* BaMoH6 (R-3m, No. 166): HSE06 (remark: another spin order may be lower) total spin moment per formula unit 2.45 μB
* V9Ni2Si (P-3c1, No. 165): r2SCAN total magnetic moment 0.00 μB per formula unit
* Sr2Mg(BO3)2 (C2/m, No. 12): r2SCAN magnetic moment 0.00 μB/formula unit
* YCo3 (Cmcm, No. 63): r2SCAN total spin moment per formula unit 4.19 μB